Calculated properties

* HfZrN2 [P4/mmm]: PET-OMat-S (machine-learned potential) unit cell volume (4 atoms) 47.55 Å³
* AsLaRu2Si [I4mm]: hybrid DFT (HSE06) unit-cell volume 179.0 Å³, number of atoms in the cell 10
* Ga3Sb4Zn [I-42m]: DFT (r2SCAN) unit-cell volume (16 atoms) 455.7 Å³
* AuBaSi [P-6m2]: SevenNet-l3i5 (machine-learned potential) volume of the conventional unit cell 83.38 Å³, number of atoms in the cell 3
* BIn3P3Sb [Amm2]: PET-OMat-S (machine-learned potential) cell volume V (16 atoms) 388.9 Å³
* PtU [Cmcm]: DFT (r2SCAN) unit-cell volume 183.2 Å³, number of formula units Z 4
* AgNi2Si [P4/mmm]: SevenNet-l3i5 (machine-learned potential) cell volume V 50.71 Å³, number of atoms in the cell 4
* cubic spinel Zn2GeO4 [Fd-3m]: DFT (LDA) unit cell volume (Z = 8) 560.6 Å³